First-principles data

| compound | space group | functional | result |
|---|---|---|---|
| CaMg2Zn3 | P63/mmc, No. 194 | r2SCAN meta-GGA | Drude plasma energy ħΩ_p 5.18 eV; v_F,rms 7.63 ×10⁵ m/s; product of electrical resistivity ρ and carrier mean free path λ 14.3 ×10⁻¹⁶ Ω m²; smallest principal plasma frequency 4.72 eV; maximum plasma energy ħω_p 5.39 eV; product of resistivity and electron mean free path along the most favourable axis 13.4 ×10⁻¹⁶ Ω m² |
| W4Rh5Zn | P4/mmm, No. 123 | r2SCAN meta-GGA | real part of the relative permittivity at 633 nm 3.0; dielectric loss factor ε″ at 633 nm wavelength 36 |
| Zn2CdS2Se | Cmc21, No. 36 | HSE06 hybrid DFT | theoretical band gap 2.60 eV |
| Sr2AgBi | Fm-3m | r2SCAN+rVV10 | atomic volume 31.7 Å^3/atom |